DFT results

Formula	Space group	Theory	Conventional cell volume [Å³]	Number of atoms in the cell
YBi	Pm-3m	PBEsol	56.19	2